DFT results

Crystal & Space group & Case & Functional & Adsorption energy of O by HSE06 [eV] & Adsorption energy of N by HSE06 [eV] & Adsorption energy of N less that of O by HSE06 [eV] \\
\hline
TiNiCu & I4mm & (110) surface & the study of adsorption in HSE06 (starting from r2SCAN's structures) & -0.92 & -1.13 & -0.21 \\